DFT results

formula & space group & theory & total magnetic moment [μB per formula unit] \\
\hline
magnesium tetraborate & P6122 & r²SCAN & 0.00 \\